{"compound": "triclinic Gd2PdAuSe5", "space_group": "P-1", "method": "r2SCAN+rVV10", "remark": "the magnetic order is undecided", "total spin moment [μB/formula unit]": 0.12}
{"compound": "orthorhombic Zn3V2N5", "space_group": "Cmc2_1", "method": "DFT-r2SCAN", "net moment [μB/formula unit]": 0.00}